Computed values

KZn(CO3)F [P-6c2] by DFT-r2SCAN → E_hull 0.0 meV per atom, cohesive energy of the solid 4.77 eV atom⁻¹, D_calc 3.36 g/cc
rhombohedral Mg2AlPaS6 [R3] by DFT-r2SCAN → E_hull 79 meV per atom, cohesive energy of the solid 4.64 eV atom⁻¹, D_calc 3.97 g/cc, formation energy per atom including spin-orbit coupling -1.539 eV atom⁻¹
monoclinic NaHoCl4 [P2/c] by r²SCAN+rVV10 (remark: 4f levels left out) → E_hull 9 meV per atom, D_calc 3.46 g/cc
orthorhombic MnCO3 (manganese(II) carbonate) [Pnma] by r²SCAN+U → E_hull 32 meV per atom, D_calc 3.59 g/cc [observed: MnCO3 (rhodochrosite, R-3c): density = 3.6992 g/cm³ (299 K, X-ray)]
tetragonal FrBa2Nb3O10 [P4/mmm] by DFT-r2SCAN → E_hull 0.0 meV per atom, D_calc 6.18 g/cc, formation energy per atom including spin-orbit coupling -3.042 eV atom⁻¹
monoclinic CsCuCl3 (cesium trichlorocuprate(II)) [C2/c] by r²SCAN+U+rVV10 → E_hull 0.0 meV per atom, D_calc 3.82 g/cc
orthorhombic Ba3GeP4 [Pnma] by r²SCAN+rVV10 → E_hull 37 meV per atom, cohesive energy of the solid 4.13 eV atom⁻¹, D_calc 4.54 g/cc
triclinic KTl2TaCl8 [P-1] by r²SCAN+rVV10 → E_hull 58 meV per atom, cohesive energy of the solid 3.63 eV atom⁻¹, D_calc 4.24 g/cc, formation energy per atom including spin-orbit coupling -1.563 eV atom⁻¹
CaMnPH [P4/nmm] by DFT-r2SCAN → E_hull 0.0 meV per atom, cohesive energy of the solid 3.67 eV atom⁻¹, D_calc 3.34 g/cc
monoclinic K2NaHgF6 [P21/c] by DFT-r2SCAN → E_hull 0.0 meV per atom, cohesive energy of the solid 3.19 eV atom⁻¹, D_calc 4.29 g/cc, formation energy per atom including spin-orbit coupling -2.348 eV atom⁻¹
tetragonal SrCaZnN2 [I4mm] by DFT-r2SCAN → E_hull 33 meV per atom, cohesive energy of the solid 3.75 eV atom⁻¹, D_calc 4.18 g/cc
trigonal BaTbIO6 [P312] by DFT-r2SCAN (remark: 4f levels left out) → E_hull 1 meV per atom, D_calc 5.65 g/cc, formation energy per atom including spin-orbit coupling -2.054 eV atom⁻¹